Compound, Space group, Method, Result
C₁₂H₁₄CoN₄O₆, "P-1, triclinic", r2SCAN+rVV10, volume of the conventional unit cell (Z = 1) 337.8 Å³
Mo2 Pt1 W1, "P4/mmm, tetragonal", LDA, unit cell volume 59.75 Å³; number of atoms in the cell 4
Ba3SbO, Pm-3m, r2SCAN+rVV10, unit cell volume (Z = 1) 154.8 Å³; volume per atom 30.97 Å³
Pb1 Ta1 Te3, "P6₃/mmc, hexagonal", PET-OMat-S (machine-learned potential), volume of the unit cell (Z = 2) 303.6 Å³
C1 Ge1 Si2, "Fmm2, orthorhombic", MACE-MPA-0 (machine-learned potential), cell volume (16 atoms) 259.8 Å³
In1 Na1 O7 P2, "C2, monoclinic", r²SCAN, volume of the unit cell (22 atoms) 263.8 Å³
Ag1 La1 O2, "R-3m, rhombohedral", PET-OMat-S (machine-learned potential), cell volume (hexagonal axes) 194.2 Å³; number of atoms in the cell 12
CuInO₂ (copper indium oxide), "P3m1, trigonal", PBE, volume of the conventional unit cell 57.66 Å³; number of atoms in the cell 4
PdS₂ (palladium disulfide), "Pbca, orthorhombic", PBE+D3(BJ), volume of the unit cell 217.4 Å³; number of atoms in the cell 12
As1 F6 K3, "C2/m, monoclinic", r²SCAN, unit cell volume 760.0 Å³; number of formula units Z 4
Ge2 Ta1 V2 W1, "P4mm, tetragonal", HSE06, cell volume V 88.24 Å³; number of formula units Z 1
Al1 Ga5 P6, "P3m1, trigonal", PET-OMAD-S (machine-learned potential), cell volume (Z = 1) 242.0 Å³
Th3USb5, P63/mcm, r2SCAN+rVV10, cell volume V 506.3 Å³; number of formula units Z 2
Na1 Sn2 Te3, "C2/m, monoclinic", r2SCAN+rVV10, unit cell volume 731.3 Å³; number of atoms in the cell 24
PbTiO3, R3m, PBE, unit cell volume (hexagonal axes) 194.2 Å³; number of formula units Z 3
B2 AuCd, -, r²SCAN, conventional cell volume (Z = 1) 37.86 Å³